First-principles data

At the r²SCAN level, K2(ClF4)(HF2) (space group P-1) shows a F 2p electron count per atom (filled states) of 5.5 and an occupied F 2p band center relative to the valence band maximum of -2.10 eV.
At the r²SCAN level, HfTiAs2Te2 (space group Imm2) shows an interband contribution to ε2 at 3 eV of 16 and an interband contribution to ε2 at 5 eV of 11.
At the r2SCAN+rVV10 level, Na2O(110) (Fm-3m) with a LuIr2(110) (Fd-3m) overlayer (remark: this method failed a lab check: work of separation) shows a W_sep of 2.22 J/m².
At the r2SCAN+rVV10 level, Mg(10-10) (P6_3/mmc) with a WB(001) (I4_1/amd) overlayer shows a W_sep of 2.46 J/m², a closest atomic contact across the interface of 2.17 Å and a contact potential difference of 1.04 eV.
According to SevenNet-0+D3(BJ) (machine-learned potential), ThOHBr (space group R-3m, no. 166) has an elastic constant C44 of 1.52 GPa and a Poisson's ratio (Voigt–Reuss–Hill average) of 0.360.
At the r²SCAN level, PbBaTe2 (space group Fd-3m, no. 227) shows an atomic volume of 39 Å³ per atom.
According to r²SCAN, SnIn8Ag2 (space group P-1, no. 2) has an elastic stiffness constant C11 of 47.7 GPa, an elastic stiffness constant C12 of 34.5 GPa, an elastic stiffness constant C13 of 43.9 GPa, an elastic stiffness constant C22 of 56.4 GPa, an elastic stiffness constant C23 of 42.3 GPa and an elastic stiffness constant C33 of 60.3 GPa.
According to a dielectric-dependent hybrid+SOC, the β-AlInxGa1−xO3 (x = 0.25)–β-Al1.25In0.5Ga0.25O3 heterointerface, (001) orientation, at the in-plane lattice constant of β-AlIn0.25Ga0.75O3 has a conduction band offset (second layer relative to the first layer) of -0.130 eV, a calculated energy gap of the first layer of 5.753 eV and a calculated energy gap of the second layer of 5.604 eV.
According to r²SCAN, recoil-free γ-ray resonance absorption by tin-119 in SnCrAlO6 (space group P4_2nm, no. 102) has a Sn isomer shift δ (vs. CaSnO3 or SnO2) of 0.13 mm/s, a Sn quadrupole splitting of -0.47 mm/s, a tin electric field gradient (Vzz) of 5.58 ×10²¹ V/m² and a ηQ(Sn) of 0.21.
At the r2SCAN with HSE06 band edges level, an O interstitial (O_i) in ZnMg2O3 (space group Cmc2_1, no. 36) (in the growth that favours it most) (remark: further charges may be stable) shows an E_form at the VBM (q = +1) of 1.87 eV, an E_form at the VBM (q = 0) of 2.53 eV, an E_form at the VBM (q = -1) of 5.91 eV and an E_form at the VBM (q = -2) of 9.29 eV.
At the r2SCAN with HSE06 band edges level, a F dopant on an O site (F_O) in ZnAgAsO4 (space group I-4, no. 82) (in equilibrium with the phases into which the crystal would decompose) shows an E_form (EF at midgap) of 1.21 eV.
At the HSE level, CdZn7O8 (space group P3m1) (+2% biaxial strain in the (11-20) plane, other dimensions held) shows a calculated bandgap of 1.7 eV.
According to OFR2, GaNi2Co (space group P4/mmm, no. 123) (-3% uniaxial strain along [001], other dimensions held) has a N(E) within ~0.2 eV of EF of 0.849 states/eV per atom, a ⟨vF⟩ of 2.184 10⁵ m/s, a spin polarization near the Fermi level of -74.32 %, a maximum site-projected spin moment of 1.508 μ_B, a strain-induced change in total energy of 10.21 meV/atom and a uniaxial stress σ (positive in tension) of -8.907 GPa.
According to r2SCAN+U, the neutral O vacancy (Vac_O) in V2SiO5 (space group Fddd, no. 70) (site 32h at 0.0 0.0 0.3, O-rich) has a change in total magnetic moment of 0.0 μ_B.
At the the Bethe-Salpeter equation (on r2SCAN's bands, from HSE06's gap) level, ScMgCsSe2S (space group Cmcm, no. 63) (gap: HSE06) shows an excitation energy of the lowest bright exciton (using the HSE06 band gap) of 2.52 eV.
At the r²SCAN level, Ni2PrSb2 (space group P4/nmm, no. 129) shows a reflectance at 450 nm of 46 %, a reflectance at 550 nm of 51 %, a reflectance at 633 nm of 53 % and a reflectance at 650 nm of 53 %.